hybrid DFT (HSE06) predicts that InAsO4 in I-4 has a volume of the conventional unit cell (Z = 2) of 237.8 Å³.
SevenNet-l3i5 (machine-learned potential) gives hexagonal AgSn4 in P-6m2 a volume of the conventional unit cell of 259.8 Å³ and a number of formula units Z of 2.
PET-OMAD-S (machine-learned potential) predicts that NaZn2AlSe4 in P1 has a volume of the conventional unit cell (16 atoms) of 387.9 Å³ and a volume per atom of 24.24 Å³.
DFT (r2SCAN) gives rhombohedral CsGeCl3 in R3m a unit cell volume (hexagonal axes) of 486.0 Å³ and a number of atoms in the cell of 15.
DFT (r2SCAN) predicts that orthorhombic Co9P in Cmcm has a cell volume of 431.2 Å³ and a number of formula units Z of 4.
DFT (r2SCAN) gives NbMoAl6 in P4/mmm a unit-cell volume of 123.0 Å³ and a number of formula units Z of 1.
DFT (r2SCAN) predicts that monoclinic Ga2Sc8Si in C2/m has a unit cell volume (Z = 2) of 473.2 Å³.
MACE-MPA-0 (machine-learned potential) gives rhombohedral O8Si3Sn in R3m a cell volume (hexagonal axes) of 711.4 Å³ and a number of formula units Z of 3.